Simulation summary

orthorhombic Mg8ZnGa2 in Immm | DFT-r2SCAN | ratio of absorption cross-section to particle volume for a small sphere suspended in water at wavelengths of 400 to 700 nm: 6.4 μm²/μm³ | ratio of absorption cross-section to particle volume for a small sphere suspended in water at wavelengths of 700 to 1350 nm: 2.8 μm²/μm³
YCu4Al in Cmmm | DFT-r2SCAN | ratio of absorption cross-section to particle volume for a small sphere suspended in water at wavelengths of 400 to 700 nm: 31 μm²/μm³ | ratio of absorption cross-section to particle volume for a small sphere suspended in water at wavelengths of 700 to 1350 nm: 3.2 μm²/μm³
orthorhombic MgAg4Sn in Cmmm | DFT-r2SCAN | ratio of absorption cross-section to particle volume for a small sphere suspended in water at wavelengths of 400 to 700 nm: 15 μm²/μm³ | ratio of absorption cross-section to particle volume for a small sphere suspended in water at wavelengths of 700 to 1350 nm: 4.4 μm²/μm³
tetragonal Hf5Rh4Cu in P4/mmm | DFT-r2SCAN | ratio of absorption cross-section to particle volume for a small sphere suspended in water at wavelengths of 400 to 700 nm: 23 μm²/μm³ | ratio of absorption cross-section to particle volume for a small sphere suspended in water at wavelengths of 700 to 1350 nm: 5.0 μm²/μm³
orthorhombic WAlGe in Fdd2 | DFT-r2SCAN | ratio of absorption cross-section to particle volume for a small sphere suspended in water at wavelengths of 400 to 700 nm: 7.9 μm²/μm³ | ratio of absorption cross-section to particle volume for a small sphere suspended in water at wavelengths of 700 to 1350 nm: 2.3 μm²/μm³
tetragonal NbPt5Zn in P4/mmm | DFT-r2SCAN | ratio of absorption cross-section to particle volume for a small sphere suspended in water at wavelengths of 400 to 700 nm: 6.1 μm²/μm³ | ratio of absorption cross-section to particle volume for a small sphere suspended in water at wavelengths of 700 to 1350 nm: 2.4 μm²/μm³
orthorhombic YMg4Cu2 in Cmmm | DFT-r2SCAN | ratio of absorption cross-section to particle volume for a small sphere suspended in water at wavelengths of 400 to 700 nm: 17 μm²/μm³ | ratio of absorption cross-section to particle volume for a small sphere suspended in water at wavelengths of 700 to 1350 nm: 3.8 μm²/μm³
orthorhombic ZrPdGa2 in Pnma | DFT-r2SCAN | ratio of absorption cross-section to particle volume for a small sphere suspended in water at wavelengths of 400 to 700 nm: 11 μm²/μm³ | ratio of absorption cross-section to particle volume for a small sphere suspended in water at wavelengths of 700 to 1350 nm: 3.6 μm²/μm³
LiBiSn2Se4 in P2/m | r2SCAN+rVV10 | ratio of absorption cross-section to particle volume for a small sphere suspended in water at wavelengths of 400 to 700 nm: 12 μm²/μm³ | ratio of absorption cross-section to particle volume for a small sphere suspended in water at wavelengths of 700 to 1350 nm: 2.4 μm²/μm³
hexagonal ScZn5 in P6/mmm | DFT-r2SCAN | ratio of absorption cross-section to particle volume for a small sphere suspended in water at wavelengths of 400 to 700 nm: 12 μm²/μm³ | ratio of absorption cross-section to particle volume for a small sphere suspended in water at wavelengths of 700 to 1350 nm: 6.2 μm²/μm³
monoclinic BaBi2Sb in C2/m | r2SCAN+rVV10 | ratio of absorption cross-section to particle volume for a small sphere suspended in water at wavelengths of 400 to 700 nm: 12 μm²/μm³ | ratio of absorption cross-section to particle volume for a small sphere suspended in water at wavelengths of 700 to 1350 nm: 4.3 μm²/μm³
tetragonal Fe3Rh4In in P4/mmm | DFT-r2SCAN | ratio of absorption cross-section to particle volume for a small sphere suspended in water at wavelengths of 400 to 700 nm: 10 μm²/μm³ | ratio of absorption cross-section to particle volume for a small sphere suspended in water at wavelengths of 700 to 1350 nm: 4.1 μm²/μm³